crystal; space group; system; theory; cubic anharmonicity of the forces at classical thermal amplitudes as a percentage of the harmonic term; four-phonon scattering as a percentage of all scattering of heat-carrying phonons; percentage of κ_lat carried by phonon coherences
orthorhombic PdSe2; -; at 300 K; r²SCAN+rVV10; 17; 14; 1
ZnSiP; C2/m; at 600 K; r²SCAN; 24; 30; 3
intermetallic GdNiBi; F-43m; at 300 K; r²SCAN; 15; 8; 1
Ti3O3N2; Cmcm; at 600 K; r²SCAN; 18; 14; 20